We ran r2SCAN + SOC on free holes in K3SiF7 (#127) (remark: The holes are so heavy that they may hop rather than move in bands, which the calculation assumes) and found that its Seebeck coefficient at 900 K (doping 1e+18 per cm³) is 897 μV/K, its Seebeck coefficient at 900 K (doping 1e+19 per cm³) is 698 μV/K, its Seebeck coefficient at 900 K (doping 1e+20 per cm³) is 500 μV/K and its Seebeck coefficient at 900 K (doping 1e+21 per cm³) is 300 μV/K. We ran r2SCAN + SOC on electrons as charge carriers in Sr2AgSbO6 (#14) (remark: The undoped crystal's own electrons and holes change the coefficient by 10 μV/K or more up to 10¹⁸ per cm³ at 900 K, and the second set's often at heavier doping and lower temperature too. Those values hang on the gap, and on giving electrons and holes the same relaxation time. r2SCAN usually makes a gap too narrow) and found that its Seebeck coefficient at 900 K (doping 1e+18 per cm³) is -781 μV/K, its Seebeck coefficient at 900 K (doping 1e+19 per cm³) is -623 μV/K, its Seebeck coefficient at 900 K (doping 1e+20 per cm³) is -424 μV/K and its Seebeck coefficient at 900 K (doping 1e+21 per cm³) is -224 μV/K. When free holes in Y3InO6 (#148) is calculated with HSE06 + SOC, the Seebeck coefficient at 900 K (doping 1e+18 per cm³) is 830 μV/K, the Seebeck coefficient at 900 K (doping 1e+19 per cm³) is 631 μV/K, the Seebeck coefficient at 900 K (doping 1e+20 per cm³) is 433 μV/K and the Seebeck coefficient at 900 K (doping 1e+21 per cm³) is 235 μV/K. We ran r2SCAN + SOC on holes in Ba2CaIn2O6 (I4/mmm) and found that its Seebeck coefficient at 900 K (doping 1e+18 per cm³) is 694 μV/K, its Seebeck coefficient at 900 K (doping 1e+19 per cm³) is 496 μV/K, its Seebeck coefficient at 900 K (doping 1e+20 per cm³) is 302 μV/K and its Seebeck coefficient at 900 K (doping 1e+21 per cm³) is 135 μV/K. We ran r2SCAN + SOC on electrons as charge carriers in Sr3SiO (#74) (remark: The undoped crystal's own electrons and holes change the coefficient by 10 μV/K or more up to 10¹⁸ per cm³ at 600 K and up to 10¹⁹ at 900 K, and the second set's often at heavier doping and lower temperature too. Those values hang on the gap, and on giving electrons and holes the same relaxation time. r2SCAN usually makes a gap too narrow. HSE06 gives these bands a gap of 0.58 eV) and found that its Seebeck coefficient at 900 K (doping 1e+18 per cm³) is -28 μV/K, its Seebeck coefficient at 900 K (doping 1e+19 per cm³) is -241 μV/K, its Seebeck coefficient at 900 K (doping 1e+20 per cm³) is -166 μV/K and its Seebeck coefficient at 900 K (doping 1e+21 per cm³) is -66 μV/K. When electrons as charge carriers in lithium hexafluorosilicate (#150) is calculated with r2SCAN + SOC, the Seebeck coefficient at 900 K (doping 1e+18 per cm³) is -586 μV/K, the Seebeck coefficient at 900 K (doping 1e+19 per cm³) is -389 μV/K and the Seebeck coefficient at 900 K (doping 1e+20 per cm³) is -200 μV/K. We ran r2SCAN + SOC on free holes in Y2MgTe4 (#12) (remark: The undoped crystal's own electrons and holes change the coefficient by 10 μV/K or more up to 10¹⁸ per cm³ at 900 K, and the second set's often at heavier doping and lower temperature too. Those values hang on the gap, and on giving electrons and holes the same relaxation time. r2SCAN usually makes a gap too narrow. HSE06 gives these bands a gap of 1.25 eV) and found that its Seebeck coefficient at 900 K (doping 1e+18 per cm³) is 531 μV/K, its Seebeck coefficient at 900 K (doping 1e+19 per cm³) is 426 μV/K, its Seebeck coefficient at 900 K (doping 1e+20 per cm³) is 240 μV/K and its Seebeck coefficient at 900 K (doping 1e+21 per cm³) is 87 μV/K. We ran HSE06 + SOC on electrons as charge carriers in ordered WSe0.5S1.5 (#6) and found that its Seebeck coefficient at 900 K (doping 1e+18 per cm³) is -701 μV/K, its Seebeck coefficient at 900 K (doping 1e+19 per cm³) is -504 μV/K, its Seebeck coefficient at 900 K (doping 1e+20 per cm³) is -313 μV/K and its Seebeck coefficient at 900 K (doping 1e+21 per cm³) is -154 μV/K. When electrons as charge carriers in scheelite-type potassium perrhenate is calculated with HSE06 + SOC, the Seebeck coefficient at 900 K (doping 1e+18 per cm³) is -798 μV/K, the Seebeck coefficient at 900 K (doping 1e+19 per cm³) is -600 μV/K, the Seebeck coefficient at 900 K (doping 1e+20 per cm³) is -402 μV/K and the Seebeck coefficient at 900 K (doping 1e+21 per cm³) is -212 μV/K. When electrons in Ca4MgSi2N6 (Fddd) is calculated with r2SCAN + SOC, the Seebeck coefficient at 900 K (doping 1e+18 per cm³) is -694 μV/K, the Seebeck coefficient at 900 K (doping 1e+19 per cm³) is -497 μV/K, the Seebeck coefficient at 900 K (doping 1e+20 per cm³) is -303 μV/K and the Seebeck coefficient at 900 K (doping 1e+21 per cm³) is -130 μV/K. We ran r2SCAN + SOC on electrons as charge carriers in beta-vanadium pentoxide (#11) and found that its Seebeck coefficient at 900 K (doping 1e+18 per cm³) is -723 μV/K, its Seebeck coefficient at 900 K (doping 1e+19 per cm³) is -525 μV/K, its Seebeck coefficient at 900 K (doping 1e+20 per cm³) is -328 μV/K and its Seebeck coefficient at 900 K (doping 1e+21 per cm³) is -145 μV/K. When free holes in YAsS (#62) is calculated with r2SCAN + SOC (remark: The undoped crystal's own electrons and holes change the coefficient by 10 μV/K or more up to 10¹⁹ per cm³ at 300 K, up to 10¹⁹ at 600 K and up to 10²⁰ at 900 K, and the second set's often at heavier doping and lower temperature too. Those values, of which some even have their sign reversed, hang on the gap, and on giving electrons and holes the same relaxation time. r2SCAN usually makes a gap too narrow), the Seebeck coefficient at 900 K (doping 1e+18 per cm³) is -66 μV/K, the Seebeck coefficient at 900 K (doping 1e+19 per cm³) is -44 μV/K, the Seebeck coefficient at 900 K (doping 1e+20 per cm³) is 87 μV/K and the Seebeck coefficient at 900 K (doping 1e+21 per cm³) is 98 μV/K. When free holes in calcium metaniobate (#55) is calculated with HSE06 + SOC, the Seebeck coefficient at 900 K (doping 1e+18 per cm³) is 787 μV/K, the Seebeck coefficient at 900 K (doping 1e+19 per cm³) is 589 μV/K, the Seebeck coefficient at 900 K (doping 1e+20 per cm³) is 391 μV/K and the Seebeck coefficient at 900 K (doping 1e+21 per cm³) is 200 μV/K. We ran r2SCAN + SOC on free holes in strontium hydroxide (#62) and found that its Seebeck coefficient at 900 K (doping 1e+18 per cm³) is 844 μV/K, its Seebeck coefficient at 900 K (doping 1e+19 per cm³) is 646 μV/K, its Seebeck coefficient at 900 K (doping 1e+20 per cm³) is 448 μV/K and its Seebeck coefficient at 900 K (doping 1e+21 per cm³) is 253 μV/K. When free holes in La2Al4O9 (#55) is calculated with HSE06 + SOC (remark: The holes are so heavy that they may hop rather than move in bands, which the calculation assumes), the Seebeck coefficient at 900 K (doping 1e+18 per cm³) is 848 μV/K, the Seebeck coefficient at 900 K (doping 1e+19 per cm³) is 649 μV/K, the Seebeck coefficient at 900 K (doping 1e+20 per cm³) is 451 μV/K and the Seebeck coefficient at 900 K (doping 1e+21 per cm³) is 252 μV/K. We ran HSE06 + SOC on free holes in SrZn2O3 (#71) and found that its Seebeck coefficient at 900 K (doping 1e+18 per cm³) is 762 μV/K, its Seebeck coefficient at 900 K (doping 1e+19 per cm³) is 564 μV/K, its Seebeck coefficient at 900 K (doping 1e+20 per cm³) is 366 μV/K and its Seebeck coefficient at 900 K (doping 1e+21 per cm³) is 172 μV/K. When holes in Mg3Nb2O8 (C2/m) is calculated with r2SCAN + SOC, the Seebeck coefficient at 900 K (doping 1e+18 per cm³) is 822 μV/K, the Seebeck coefficient at 900 K (doping 1e+19 per cm³) is 624 μV/K, the Seebeck coefficient at 900 K (doping 1e+20 per cm³) is 425 μV/K and the Seebeck coefficient at 900 K (doping 1e+21 per cm³) is 224 μV/K. When holes in Ba2CaWO6 (C2/m) is calculated with r2SCAN + SOC, the Seebeck coefficient at 900 K (doping 1e+18 per cm³) is 876 μV/K, the Seebeck coefficient at 900 K (doping 1e+19 per cm³) is 678 μV/K, the Seebeck coefficient at 900 K (doping 1e+20 per cm³) is 480 μV/K and the Seebeck coefficient at 900 K (doping 1e+21 per cm³) is 281 μV/K. We ran r2SCAN + SOC on free holes in sodium orthosilicate (#2) (remark: The holes are so heavy that they may hop rather than move in bands, which the calculation assumes) and found that its Seebeck coefficient at 900 K (doping 1e+18 per cm³) is 925 μV/K, its Seebeck coefficient at 900 K (doping 1e+19 per cm³) is 727 μV/K, its Seebeck coefficient at 900 K (doping 1e+20 per cm³) is 528 μV/K and its Seebeck coefficient at 900 K (doping 1e+21 per cm³) is 331 μV/K. When electrons as charge carriers in Cu2HgGeSe3S (#8) is calculated with HSE06 + SOC, the Seebeck coefficient at 900 K (doping 1e+18 per cm³) is -293 μV/K, the Seebeck coefficient at 900 K (doping 1e+19 per cm³) is -179 μV/K and the Seebeck coefficient at 900 K (doping 1e+20 per cm³) is -105 μV/K. When free holes in CsSbClF3 (#121) is calculated with r2SCAN + SOC, the Seebeck coefficient at 900 K (doping 1e+18 per cm³) is 694 μV/K, the Seebeck coefficient at 900 K (doping 1e+19 per cm³) is 495 μV/K, the Seebeck coefficient at 900 K (doping 1e+20 per cm³) is 296 μV/K and the Seebeck coefficient at 900 K (doping 1e+21 per cm³) is 80 μV/K. When holes in Zn3(BO3)2 (P-1) is calculated with r2SCAN + SOC, the Seebeck coefficient at 900 K (doping 1e+18 per cm³) is 776 μV/K, the Seebeck coefficient at 900 K (doping 1e+19 per cm³) is 577 μV/K, the Seebeck coefficient at 900 K (doping 1e+20 per cm³) is 379 μV/K and the Seebeck coefficient at 900 K (doping 1e+21 per cm³) is 180 μV/K. We ran r2SCAN + SOC on electrons as charge carriers in barium magnesium pyrophosphate (#14) and found that its Seebeck coefficient at 900 K (doping 1e+18 per cm³) is -554 μV/K, its Seebeck coefficient at 900 K (doping 1e+19 per cm³) is -356 μV/K and its Seebeck coefficient at 900 K (doping 1e+20 per cm³) is -171 μV/K. We ran r2SCAN + SOC on electrons as charge carriers in molybdenum trioxide (#7) and found that its Seebeck coefficient at 900 K (doping 1e+18 per cm³) is -666 μV/K, its Seebeck coefficient at 900 K (doping 1e+19 per cm³) is -468 μV/K, its Seebeck coefficient at 900 K (doping 1e+20 per cm³) is -270 μV/K and its Seebeck coefficient at 900 K (doping 1e+21 per cm³) is -83 μV/K. When free holes in Ba3Si2B6O16 (#2) is calculated with r2SCAN + SOC (remark: The holes are so heavy that they may hop rather than move in bands, which the calculation assumes), the Seebeck coefficient at 900 K (doping 1e+18 per cm³) is 828 μV/K, the Seebeck coefficient at 900 K (doping 1e+19 per cm³) is 630 μV/K, the Seebeck coefficient at 900 K (doping 1e+20 per cm³) is 431 μV/K and the Seebeck coefficient at 900 K (doping 1e+21 per cm³) is 229 μV/K. We ran HSE06 + SOC on free holes in keatite (silica) (#96) (remark: The holes are so heavy that they may hop rather than move in bands, which the calculation assumes) and found that its Seebeck coefficient at 900 K (doping 1e+18 per cm³) is 854 μV/K, its Seebeck coefficient at 900 K (doping 1e+19 per cm³) is 655 μV/K, its Seebeck coefficient at 900 K (doping 1e+20 per cm³) is 457 μV/K and its Seebeck coefficient at 900 K (doping 1e+21 per cm³) is 260 μV/K. We ran r2SCAN + SOC on electrons in rock-salt LaSb (Fm-3m) (remark: The undoped crystal's own electrons and holes change the coefficient by 10 μV/K or more up to 10²⁰ per cm³ at 300 K, up to 10²⁰ at 600 K and up to 10²⁰ at 900 K, and the second set's often at heavier doping and lower temperature too. Those values hang on the overlap, and on giving electrons and holes the same relaxation time. r2SCAN can close a real gap. HSE06 gives these bands no gap) and found that its Seebeck coefficient at 900 K (doping 1e+18 per cm³) is -26 μV/K, its Seebeck coefficient at 900 K (doping 1e+19 per cm³) is -27 μV/K, its Seebeck coefficient at 900 K (doping 1e+20 per cm³) is -40 μV/K and its Seebeck coefficient at 900 K (doping 1e+21 per cm³) is -61 μV/K. When electrons as charge carriers in X1-lanthanum oxyorthosilicate is calculated with r2SCAN + SOC (remark: The electrons are so heavy that they may hop rather than move in bands, which the calculation assumes), the Seebeck coefficient at 900 K (doping 1e+18 per cm³) is -869 μV/K, the Seebeck coefficient at 900 K (doping 1e+19 per cm³) is -671 μV/K, the Seebeck coefficient at 900 K (doping 1e+20 per cm³) is -472 μV/K and the Seebeck coefficient at 900 K (doping 1e+21 per cm³) is -273 μV/K. We ran HSE06 + SOC on free holes in Ag3CrO4F (#215) and found that its Seebeck coefficient at 900 K (doping 1e+18 per cm³) is 766 μV/K, its Seebeck coefficient at 900 K (doping 1e+19 per cm³) is 568 μV/K, its Seebeck coefficient at 900 K (doping 1e+20 per cm³) is 370 μV/K and its Seebeck coefficient at 900 K (doping 1e+21 per cm³) is 180 μV/K. We ran HSE06 + SOC on electrons in RbCa2Nb3O10 (P4/mmm) and found that its Seebeck coefficient at 900 K (doping 1e+18 per cm³) is -560 μV/K, its Seebeck coefficient at 900 K (doping 1e+19 per cm³) is -363 μV/K, its Seebeck coefficient at 900 K (doping 1e+20 per cm³) is -183 μV/K and its Seebeck coefficient at 900 K (doping 1e+21 per cm³) is -60 μV/K. When electrons as charge carriers in PtSi3As2 (#1) is calculated with r2SCAN + SOC (remark: The undoped crystal's own electrons and holes change the coefficient by 10 μV/K or more up to 10¹⁸ per cm³ at 600 K and up to 10¹⁹ at 900 K, and the second set's often at heavier doping and lower temperature too. Those values hang on the gap, and on giving electrons and holes the same relaxation time. r2SCAN usually makes a gap too narrow. HSE06 gives these bands a gap of 0.76 eV), the Seebeck coefficient at 900 K (doping 1e+18 per cm³) is -181 μV/K, the Seebeck coefficient at 900 K (doping 1e+19 per cm³) is -344 μV/K, the Seebeck coefficient at 900 K (doping 1e+20 per cm³) is -233 μV/K and the Seebeck coefficient at 900 K (doping 1e+21 per cm³) is -81 μV/K. We ran HSE06 + SOC on free holes in CaP2 (#14) and found that its Seebeck coefficient at 900 K (doping 1e+18 per cm³) is 625 μV/K, its Seebeck coefficient at 900 K (doping 1e+19 per cm³) is 428 μV/K, its Seebeck coefficient at 900 K (doping 1e+20 per cm³) is 239 μV/K and its Seebeck coefficient at 900 K (doping 1e+21 per cm³) is 99 μV/K.